Simulation summary

Hf6Ge [C2/m, monoclinic] by r2SCAN -> formation energy from the elements -0.2 eV per atom
KGdRu2O6 [P4/mmm, tetragonal] by PBEsol -> formation energy from the elements -1.8 eV per atom